Simulation summary

DFT (r2SCAN) run on YZrRh2 (P4/mmm) finished: cell volume = 75.64 Å³, number of atoms in the cell = 4, volume per atom = 18.91 Å³